Simulation summary

Crystal, Space group, Functional, Result
TiRh2Sn, "Fmmm, No. 69", PET-MAD-S 1.6 (machine-learned potential), unit-cell volume (Z = 4) 249.2 Å³
Mn2AlN, "P63/mmc, No. 194", r2SCAN, unit-cell volume (8 atoms) 92.80 Å³